With r²SCAN, we obtain for La2TiNbO3N3 (Pm) an average volume per atom of 12.9 A^3/atom. Calculations on orthorhombic InGa<sub>2</sub>AlSb<sub>3</sub>As (Amm2, no. 38) with r2SCAN-L yield an average volume per atom of 29.0 A^3/atom.